At the r2SCAN+rVV10 shifted to the HSE06 gap level, TlBCl4 (space group P-421c) shows a long-wavelength index of refraction of 1.81, a high-frequency dielectric constant of 3.29, a refractive index at a wavelength of 589 nm of 1.85, a Δn (long-wavelength limit) of 0.032, a birefringence at 589 nm of 0.035 and an Abbe number Vd of 35.
According to r2SCAN shifted to the HSE06 gap, monoclinic EuBS3O12 (space group C2/c) has a long-wavelength index of refraction of 1.66, a high-frequency dielectric constant of 2.74, a refractive index at a wavelength of 589 nm of 1.74, a Δn (long-wavelength limit) of 0.069, a birefringence at 589 nm of 0.126 and a direct absorption onset at α = 1 μm⁻¹ of 2.74 eV.
According to r2SCAN shifted to the HSE06 gap, trigonal RbLiBiF6 (space group P-31c) has a long-wavelength index of refraction of 1.52, a high-frequency dielectric constant of 2.31, a refractive index at a wavelength of 589 nm of 1.55 and a Δn (long-wavelength limit) of 0.027.
At the r2SCAN+rVV10 shifted to the HSE06 gap level, triclinic C21H14O2Se (space group P1) shows a long-wavelength index of refraction of 1.91, a high-frequency dielectric constant of 3.64, a refractive index at a wavelength of 589 nm of 2.00, a Δn (long-wavelength limit) of 0.332, a birefringence at 589 nm of 0.428 and an Abbe number Vd of 11.
According to r2SCAN shifted to the HSE06 gap, rhombohedral Sr3La4O9 (space group R3) has a long-wavelength index of refraction of 1.89, a high-frequency dielectric constant of 3.59, a refractive index at a wavelength of 589 nm of 1.93, a Δn (long-wavelength limit) of 0.016, a birefringence at 589 nm of 0.017 and an Abbe number Vd of 36.
At the r2SCAN shifted to the HSE06 gap level, triclinic Ba3Bi2RuO9 (space group P-1) shows a long-wavelength index of refraction of 2.66, a high-frequency dielectric constant of 7.09, a refractive index at a wavelength of 589 nm of 2.97, a Δn (long-wavelength limit) of 0.067, a birefringence at 589 nm of 0.268 and a direct absorption onset at α = 1 μm⁻¹ of 1.43 eV.
According to r2SCAN shifted to the HSE06 gap, orthorhombic AgCuZrS3 (space group Pnma) has a long-wavelength index of refraction of 2.93, a high-frequency dielectric constant of 8.61, a refractive index at a wavelength of 589 nm of 3.40, a Δn (long-wavelength limit) of 0.358, a birefringence at 589 nm of 0.690 and a direct absorption onset at α = 1 μm⁻¹ of 1.68 eV.
At the r2SCAN shifted to the HSE06 gap level, SrSbO2Te (space group Cmcm) shows a long-wavelength index of refraction of 5.15, a high-frequency dielectric constant of 26.5, a Δn (long-wavelength limit) of 3.864 and a birefringence at 589 nm of 1.857.
At the r2SCAN+rVV10 shifted to the HSE06 gap level, rhombohedral Tl4La3CeSe8 (space group R-3m) shows a long-wavelength index of refraction of 2.50, a high-frequency dielectric constant of 6.25, a refractive index at a wavelength of 589 nm of 2.64, a Δn (long-wavelength limit) of 0.006, a birefringence at 589 nm of 0.003 and a direct absorption onset at α = 1 μm⁻¹ of 3.74 eV.
According to r2SCAN shifted to the HSE06 gap, orthorhombic NaNd2CuS4 (space group Cmcm) has a long-wavelength index of refraction of 2.42, a high-frequency dielectric constant of 5.85, a refractive index at a wavelength of 589 nm of 2.64, a Δn (long-wavelength limit) of 0.133, a birefringence at 589 nm of 0.161 and a direct absorption onset at α = 1 μm⁻¹ of 2.16 eV.
According to r2SCAN+rVV10 shifted to the HSE06 gap, monoclinic BaSr2CaSe4 (space group P2/m) has a long-wavelength index of refraction of 2.20, a high-frequency dielectric constant of 4.85, a refractive index at a wavelength of 589 nm of 2.32, a Δn (long-wavelength limit) of 0.003, a birefringence at 589 nm of 0.006 and an Abbe number Vd of 13.
At the r2SCAN+rVV10 shifted to the HSE06 gap level, tetragonal RbLiMnSe2 (space group I-4m2) shows a long-wavelength index of refraction of 2.14, a high-frequency dielectric constant of 4.57, a refractive index at a wavelength of 589 nm of 2.24, a Δn (long-wavelength limit) of 0.093, a birefringence at 589 nm of 0.125 and an Abbe number Vd of 14.
At the r2SCAN shifted to the HSE06 gap with spin–orbit coupling level, monoclinic BaBi2B4O10 (space group P2_1/c) shows a long-wavelength index of refraction of 1.98, a high-frequency dielectric constant of 3.93, a refractive index at a wavelength of 589 nm of 2.03, a Δn (long-wavelength limit) of 0.051, a birefringence at 589 nm of 0.060 and an Abbe number Vd of 28.
According to r2SCAN+rVV10 shifted to the HSE06 gap, orthorhombic (NH4)3Ta2(NH)3Cl7 (space group Cmcm) has a long-wavelength index of refraction of 1.91, a high-frequency dielectric constant of 3.63, a refractive index at a wavelength of 589 nm of 1.99, a Δn (long-wavelength limit) of 0.084, a birefringence at 589 nm of 0.134 and an Abbe number Vd of 13.
According to r2SCAN+rVV10 shifted to the HSE06 gap, Cs3NdHo2Se6 (space group C2/m) has a long-wavelength index of refraction of 2.29, a high-frequency dielectric constant of 5.22, a refractive index at a wavelength of 589 nm of 2.43, a Δn (long-wavelength limit) of 0.077, a birefringence at 589 nm of 0.109 and an Abbe number Vd of 11.
At the r2SCAN+rVV10 shifted to the HSE06 gap level, C16H14Cl2Mo2N6O5 (space group P-1) shows a long-wavelength index of refraction of 1.90, a high-frequency dielectric constant of 3.62, a refractive index at a wavelength of 589 nm of 1.98, a Δn (long-wavelength limit) of 0.362, a birefringence at 589 nm of 0.410 and an Abbe number Vd of 14.
At the r2SCAN+rVV10 shifted to the HSE06 gap level, C5H4N2O5Pb (space group P21/c) shows a long-wavelength index of refraction of 1.91, a high-frequency dielectric constant of 3.66, a refractive index at a wavelength of 589 nm of 1.97, a Δn (long-wavelength limit) of 0.452, a birefringence at 589 nm of 0.523 and an Abbe number Vd of 20.
According to r2SCAN+rVV10 shifted to the HSE06 gap, rhombohedral NaCeTe2 (space group R-3m) has a long-wavelength index of refraction of 2.41, a high-frequency dielectric constant of 5.82, a refractive index at a wavelength of 589 nm of 2.59, a Δn (long-wavelength limit) of 0.126, a birefringence at 589 nm of 0.173 and a direct absorption onset at α = 1 μm⁻¹ of 2.37 eV.
According to r2SCAN shifted to the HSE06 gap, orthorhombic Rb2LiAsO4 (space group Cmc2_1) has a long-wavelength index of refraction of 1.61, a high-frequency dielectric constant of 2.60, a refractive index at a wavelength of 589 nm of 1.63, a Δn (long-wavelength limit) of 0.008, a birefringence at 589 nm of 0.008 and an Abbe number Vd of 58.
According to r2SCAN+rVV10 shifted to the HSE06 gap, triclinic C10H9CuN3O6PV (space group P-1) has a long-wavelength index of refraction of 1.86, a high-frequency dielectric constant of 3.46, a refractive index at a wavelength of 589 nm of 1.92, a Δn (long-wavelength limit) of 0.353, a birefringence at 589 nm of 0.398 and an Abbe number Vd of 20.
At the r2SCAN shifted to the HSE06 gap level, monoclinic Li3CeNp2Se6 (space group C2/m) shows a long-wavelength index of refraction of 2.52, a high-frequency dielectric constant of 6.37, a refractive index at a wavelength of 589 nm of 3.11, a Δn (long-wavelength limit) of 0.316, a birefringence at 589 nm of 1.057 and a direct absorption onset at α = 1 μm⁻¹ of 2.03 eV.
According to r2SCAN shifted to the HSE06 gap, NaEuAsS4 (space group Ama2) has a long-wavelength index of refraction of 2.49, a high-frequency dielectric constant of 6.19, a refractive index at a wavelength of 589 nm of 1.65, a Δn (long-wavelength limit) of 0.082, a birefringence at 589 nm of 0.188 and a direct absorption onset at α = 1 μm⁻¹ of 1.48 eV.
According to r2SCAN+rVV10 shifted to the HSE06 gap, orthorhombic RbLiNd2S4 (space group Cmcm) has a long-wavelength index of refraction of 2.25, a high-frequency dielectric constant of 5.04, a refractive index at a wavelength of 589 nm of 2.37, a Δn (long-wavelength limit) of 0.052, a birefringence at 589 nm of 0.070 and a direct absorption onset at α = 1 μm⁻¹ of 3.06 eV.
At the r2SCAN shifted to the HSE06 gap with spin–orbit coupling level, FeSi-type OsSi (space group P213) shows a long-wavelength index of refraction of 4.44, a high-frequency dielectric constant of 19.7, a refractive index at a wavelength of 589 nm of 4.59, a direct absorption onset at α = 1 μm⁻¹ of 0.97 eV, a calculated absorption threshold measured from the band-gap energy of 0.16 eV and a direct absorption onset at α = 10 μm⁻¹ of 1.30 eV.